r2SCAN+U run on Sr4Ni3O9 [P321] (remark: the magnetic order is undecided) finished: net spin moment = 0.04 μ_B/atom
r²SCAN run on BaPd5Si3 (barium palladium silicide) [No. 63] finished: ρ × λ (worst axis) = 29.2 ×10⁻¹⁶ Ω m²